{"compound": "rhombohedral Na2CuSnCl6", "space_group": "No. 146", "method": "r²SCAN", "ΔH_f [eV atom⁻¹]": -1.37}
{"compound": "tetragonal LiPd5Tl2", "space_group": "No. 139", "method": "r²SCAN", "calculated band-gap energy [eV]": 0.00}
{"compound": "monoclinic Ga4AlSb5", "space_group": "No. 8", "system": "+1.5% [0001] uniaxial strain, lateral dimensions fixed", "measured": "Al0.2Ga0.8Sb (alloy, F-43m): band gap 0.94 eV (300 K, cast ingot, p-type 8.6e17 to 2.8e18 cm-3, optical)", "method": "GGA-PBEsol", "remark": "doubtful: it relaxed to a cell whose proportions differ from the given one's by over 8%", "calculated band-gap energy [eV]": 0.04}
{"compound": "monoclinic Ca4AlP", "space_group": "No. 13", "method": "r²SCAN", "C46 [GPa]": 2.9}